LaMg₈ (I4/mmm); mBEEF (remark: doubtful: it includes the strain energy of another functional's geometry); formation energy: -0.03 eV/atom
AcNbO₆Zr (P2₁/c); PBE0; formation energy: -3.38 eV/atom
La2ZnO2 (I4/mmm); SevenNet-l3i5 (machine-learned potential); formation energy: -2.30 eV/atom
Ca4PdO6 (R-3c); DFT-r2SCAN; formation energy: -2.55 eV/atom
La₂O₄Si (P2₁); DFT-r2SCAN; formation energy: -3.24 eV/atom
MnReSe₁₆W₆ (Amm2); r²SCAN+rVV10; formation energy: -0.53 eV/atom
Cs₂PdS₂ (Immm); PET-OMAD-S (machine-learned potential); formation energy: -0.95 eV/atom
Cr₂V₂W (Cmcm); DFT-r2SCAN; formation energy: 0.03 eV/atom